First-principles data

| Crystal | Symmetry | Theory | Remark | Result |
|---|---|---|---|---|
| Cd2In3AlO8 | R-3m | DFT-PBEsol | - | unit-cell volume (hexagonal axes) 547.3 Å³; number of formula units Z 3; volume per atom 13.03 Å³ |
| BaEr2CuO5 | Pnma | r2SCAN+D4 | - | unit-cell volume (36 atoms) 475.6 Å³ |
| Ni2Ge | P-62m | DFT-r2SCAN | - | unit-cell volume (9 atoms) 105.7 Å³ |
| Ir2WTe6 | P-1 | r2SCAN+rVV10 | - | unit-cell volume 463.3 Å³; number of formula units Z 2; volume per atom 25.74 Å³ |
| HfTaN2 | P-6m2 | DFT-PBEsol | - | unit-cell volume (Z = 1) 43.51 Å³; volume per atom 10.88 Å³ |
| L12 ZnPt3 | Pm-3m | DFT-HSE06 | - | unit-cell volume 58.95 Å³; number of atoms in the cell 4; volume per atom 14.74 Å³ |
| Zn2Cu3Ge | R-3m | r2SCAN+SOC | - | unit-cell volume (hexagonal axes) 240.9 Å³; number of atoms in the cell 18 |
| La3YO6 | Cm | DFT-r2SCAN | - | unit-cell volume 314.4 Å³; number of atoms in the cell 20 |
| ferroelectric LiTaO3 | R3c | HSEsol | - | unit-cell volume (hexagonal axes) 308.7 Å³; number of atoms in the cell 30; volume per atom 10.29 Å³ |
| CuAu-ordered GaAlN2 | P-4m2 | DFT-PBEsol | - | unit-cell volume 43.68 Å³; number of formula units Z 1 |
| ordered ZnSe0.125Te0.875 | P-4m2 | PET-OMat-S (machine-learned potential) | - | unit-cell volume 460.6 Å³; number of atoms in the cell 16 |
| TlLuO2 | R-3m | HSE06+D3 | - | unit-cell volume (hexagonal axes, 12 atoms) 188.6 Å³ |
| cubic SrTiO3 | - | PET-MAD-S 1.6 (machine-learned potential) | - | unit-cell volume (Z = 1) 59.58 Å³; volume per atom 11.92 Å³ |
| HfZrNb6N8 | Fmmm | SevenNet-0 (machine-learned potential) | - | unit-cell volume 731.8 Å³; number of atoms in the cell 64 |
| Li4IrO4 | I4/m | DFT-r2SCAN | not the ground state | unit-cell volume 187.4 Å³; number of formula units Z 2 |
| W2MoS9 | Cmmm | GFN1-xTB (tight binding) | - | unit-cell volume (Z = 2) 660.3 Å³; volume per atom 27.51 Å³ |
| Y4AlSiNO8 | P21/c | MACE-MPA-0 (machine-learned potential) | - | unit-cell volume (60 atoms) 830.3 Å³ |
| MgZn2Be2Te5 | Pna21 | r2SCAN+rVV10 | - | unit-cell volume 2129 Å³; number of formula units Z 8 |
| RbMgAuTe2 | Cmme | PET-MAD-S 1.6 (machine-learned potential) | - | unit-cell volume (20 atoms) 681.7 Å³ |
| Fe4Co3Mn | Pmmm | MEAM (force field) | - | unit-cell volume (Z = 1) 93.77 Å³ |
| BaCu2Ga5 | Immm | PET-OMat-S (machine-learned potential) | - | unit-cell volume (Z = 2) 310.3 Å³ |
| CsKH2Cl4 | I422 | DFT-HSE06 | - | unit-cell volume 454.1 Å³; number of formula units Z 2 |
| NbTiN | P4/nmm | r2SCAN+SOC | - | unit-cell volume 77.99 Å³; number of formula units Z 2 |
| Ta2CoRu5 | I4/mmm | DFT-PBEsol | - | unit-cell volume (Z = 2) 222.6 Å³ |
| CsGaF4 | P4/mmm | DFT-r2SCAN | - | unit-cell volume 97.14 Å³; number of atoms in the cell 6; volume per atom 16.19 Å³ |
| AgPdTe3 | P-1 | r2SCAN+rVV10 | - | unit-cell volume 259.4 Å³; number of formula units Z 2; volume per atom 25.94 Å³ |
| B1 BaSe | - | PET-OMAD-S (machine-learned potential) | - | unit-cell volume (8 atoms) 282.5 Å³ |
| Li4FeO5 | P-1 | DFT-r2SCAN | - | unit-cell volume 165.8 Å³; number of formula units Z 2 |
| Cd4Al6PoO12 | I-43m | DFT-r2SCAN | - | unit-cell volume 731.9 Å³; number of formula units Z 2 |
| Pb2MgSnS4 | Pmm2 | DFT-r2SCAN | - | unit-cell volume (Z = 1) 191.9 Å³ |
| 2H-GaAs | - | DFT-PBEsol | - | unit-cell volume 90.64 Å³; number of formula units Z 2; volume per atom 22.66 Å³ |
| Sn3GeO8 | P-4m2 | DFT-PBEsol | - | unit-cell volume 155.6 Å³; number of formula units Z 1; volume per atom 12.97 Å³ |